According to DFT (PBEsol), Mg2HfTiN4 (P1) has a conventional cell volume (24 atoms) of 250.0 Å³.

At the r2SCAN+rVV10 level, CsNbW2Se6 (P-62m) shows a unit cell volume (10 atoms) of 272.2 Å³.

According to DFT (r2SCAN), lead tin mercury selenide (Pb2SnHg2Se5) (I4mm, No. 107) has a volume of the unit cell of 535.4 Å³ and a number of atoms in the cell of 20.

At the BEEF-vdW level, Gd2W4O15 (P21/c) shows a unit cell volume (42 atoms) of 730.0 Å³.

At the DFT (PBEsol) level, HfZr3NbN5 (Imm2) shows a cell volume of 228.6 Å³ and a number of atoms in the cell of 20.

At the PET-OMat-S (machine-learned potential) level, the Ag-Cu-Ru compound AgCuRu (P3m1, No. 156) shows a cell volume V (Z = 1) of 43.39 Å³ and a volume per atom of 14.46 Å³.

According to DFT (PBEsol), CdMnSe2 (Cm) has a volume of the conventional unit cell of 206.6 Å³ and a number of atoms in the cell of 8.

At the SevenNet-0 (machine-learned potential) level, vanadium iron antimonide (VFeSb) (F-43m, No. 216) shows a volume of the conventional unit cell of 197.4 Å³ and a number of atoms in the cell of 12.

At the DFT (r2SCAN) level, Li3Al5 (P2/m) shows a volume of the conventional unit cell of 128.0 Å³ and a number of formula units Z of 1.

At the LAK level, the Cs-Mg-Bi compound CsMg4Bi3 (P4/mmm, No. 123) shows a unit-cell volume of 281.7 Å³ and a number of atoms in the cell of 8.

At the DFT (r2SCAN) level, Ca24Sn3PoO32 (Pm-3m, No. 221) shows a volume of the unit cell of 871.8 Å³ and a number of atoms in the cell of 60.

According to DFT (PBEsol), GaAl2BAs4 (Cm, No. 8) has a unit cell volume of 326.0 Å³ and a number of atoms in the cell of 16.

According to DFT (r2SCAN), YZr2N5 (P4/mmm) has a unit cell volume of 110.0 Å³ and a number of formula units Z of 1.

According to DFT (PBE), PbSiGe2 (P-4m2, No. 115) has a unit cell volume (Z = 1) of 108.2 Å³.

According to MACE-MPA-0 (machine-learned potential), indium aluminum gallium arsenide (In9AlGa2As12) (Cm, No. 8) has a volume of the unit cell (48 atoms) of 1355 Å³ and a volume per atom of 28.22 Å³.

At the hybrid DFT (HSE06) level, olivine lithium magnesium orthophosphate shows a unit cell volume (Z = 4) of 280.3 Å³.

At the r2SCAN+rVV10 level, potassium silver vanadium sulfide (K2AgVS4) (Fddd, No. 70) shows a volume of the unit cell (Z = 8) of 1620 Å³ and a volume per atom of 25.32 Å³.

According to r2SCAN+rVV10, GdSc22CrTe12Se24 (Pm, No. 6) has a unit cell volume (Z = 1) of 1598 Å³.

At the r2SCAN+rVV10 level, KInIBr3 (Cc, No. 9) shows a unit cell volume of 928.8 Å³, a number of atoms in the cell of 24 and a volume per atom of 38.70 Å³.

At the hybrid DFT (HSE06) level, iridium antimonide (IrSb2) (P21/c, No. 14) shows a unit cell volume of 263.3 Å³ and a number of atoms in the cell of 12.

According to DFT (r2SCAN), the Pt-Al compound Pt5Al3 (Cmmm, No. 65) has a unit cell volume (Z = 2) of 232.8 Å³.

At the HISS level, the Fe-Mn-Pt-Au compound FeMnPtAu5 (Pmm2, No. 25) shows a cell volume V (Z = 1) of 134.5 Å³ and a volume per atom of 16.81 Å³.

At the r2SCAN+rVV10 level, cobalt nickel copper arsenide (Co2NiCu3As3) (Amm2, No. 38) shows a volume of the unit cell (18 atoms) of 228.2 Å³.

At the BLYP level, the Pd-Ag compound PdAg3 (Pmmn, No. 59) shows a cell volume (8 atoms) of 148.7 Å³ and a volume per atom of 18.59 Å³.